Computed values

r²SCAN+D3(BJ) predicts that lead substituting for antimony in rhombohedral Bi₂S₃Sb₂ [R3̄m, #166] (1 of 8 replaced) (remark: doubtful: the k-mesh, or the interpolation on it, may be too coarse) has a mean distance from the doped site to its 3 nearest neighbours of 2.983 Å.

HSE predicts that strontium substituting for potassium in rhombohedral KLa₂O₆Ta [R3, #146] (1 of 4 replaced) has a mean distance from the doped site to its 3 nearest neighbours of 2.491 Å.